DFT results

| compound | symmetry | method | result |
|---|---|---|---|
| InB5N4P2 | Cm | rev-vdW-DF2 | unit cell volume (Z = 2) 294.0 Å³ |
| VRuPt2 | P4/mmm | r2SCAN | volume of the unit cell (4 atoms) 56.92 Å³ |
| SnC7 | Cm | LDA | cell volume 159.8 Å³; number of atoms in the cell 16; volume per atom 9.986 Å³ |
| Ag2Al2Se2TeS | P1 | r2SCAN | unit cell volume 200.6 Å³; number of atoms in the cell 8; volume per atom 25.07 Å³ |
| TiVPt6 | P4/mmm | MACE-MPA-0 (machine-learned potential) | cell volume (Z = 1) 121.9 Å³ |
| MgCd3STe3 | P3m1 | HSE06 | volume of the conventional unit cell (8 atoms) 256.9 Å³ |
| rock-salt HfC | Fm-3m | PBE | unit cell volume 100.6 Å³; number of formula units Z 4 |
| IrS2 | P42/mnm | rev-vdW-DF2 | cell volume (Z = 2) 105.9 Å³ |
| 3R-NbS2 | R3m | LDA | unit cell volume (hexagonal axes) 161.7 Å³; number of formula units Z 3 |
| Ag2CuGeSe2Te2 | P1 | PET-MAD-S 1.6 (machine-learned potential) | volume of the conventional unit cell (16 atoms) 435.0 Å³ |
| Cr3Ti(PO4)6 | P1 | r2SCAN+U | cell volume V 424.0 Å³; number of formula units Z 1 |
| WTiGe2Si2 | P4mm | PBEsol | cell volume (Z = 1) 86.35 Å³ |